First-principles data

ZnIn2SeS3 (P2/m, No. 10) by r2SCAN+rVV10 -> unit cell volume 332.5 Å³, number of formula units Z 2
WMoGe (R3m, No. 160) by PBEsol -> unit cell volume (hexagonal axes, 9 atoms) 140.2 Å³
PbTiS3 (Pm-3m, No. 221) by TPSS -> unit cell volume (Z = 1) 107.1 Å³
L10 MnGa (P4/mmm, No. 123) by PET-OMat-S (machine-learned potential) (remark: not the ground state; doubtful: it relaxed to a cell whose proportions differ from the given one's by over 8%) -> unit-cell volume (Z = 1) 26.97 Å³, volume per atom 13.48 Å³
Ba2Ge5Si3O18 (P-6, No. 174) by r2SCAN -> volume of the conventional unit cell 378.6 Å³, number of atoms in the cell 28
Si13F42 (Pm, No. 6) by HSE06 -> cell volume (55 atoms) 1116 Å³, volume per atom 20.29 Å³
Cu3RhAl4 (Im-3m, No. 229) by PBEsol -> cell volume 207.1 Å³, number of formula units Z 2
AgSbTe2 (R-3m, No. 166) by HSE06+D3 -> conventional cell volume (hexagonal axes) 318.0 Å³, number of formula units Z 3
BaCoPtP2 (I-4m2, No. 119) by HSE06 -> conventional cell volume (10 atoms) 200.4 Å³
Ra2BeF6 (Fm-3m) by r2SCAN -> unit cell volume (36 atoms) 534.2 Å³
beta-AgAlO2 by r2SCANh -> conventional cell volume (Z = 4) 202.7 Å³
In3Ga2Te5 (C2/m, No. 12) by MACE-MPA-0 (machine-learned potential) -> unit cell volume 579.2 Å³, number of formula units Z 2
In2AlPSb2 (Imm2) by B3LYP -> unit cell volume (Z = 2) 371.2 Å³, volume per atom 30.93 Å³
CdCu2O3 (I-4m2, No. 119) by PBE -> unit-cell volume (Z = 2) 153.1 Å³, volume per atom 12.76 Å³
Th3Ni4Ge4 (Immm) by r2SCAN -> unit cell volume (22 atoms) 408.1 Å³
scheelite-type CaMoO4 by vdW-DF3-opt2 -> volume of the conventional unit cell 309.9 Å³, number of atoms in the cell 24, volume per atom 12.91 Å³
SrCuZn2Ga (Imm2) by PBEsol+D3(BJ) -> unit cell volume (Z = 2) 180.9 Å³
Pd3IrCo6 (Pm, No. 6) by SevenNet-0 (machine-learned potential) -> cell volume V (Z = 1) 128.6 Å³, volume per atom 12.86 Å³
W4S3Se5 (P3m1, No. 156) by HSE06+D3(BJ) -> volume of the conventional unit cell (12 atoms) 217.2 Å³
WMo4 (Fmmm) by PBEsol -> unit cell volume (20 atoms) 308.7 Å³
PbCl2F (I4/mmm, No. 139) by LDA -> cell volume V 491.8 Å³, number of atoms in the cell 16
MgTiN2 (Pmmn, No. 59) by PBEsol -> volume of the conventional unit cell 94.61 Å³, number of atoms in the cell 8
Cs6TeSF2 (Fm-3m, No. 225) by PBEsol -> cell volume V (40 atoms) 1450 Å³
LaIBr (P21/m) by r2SCAN+D3(BJ) -> conventional cell volume 222.3 Å³, number of formula units Z 2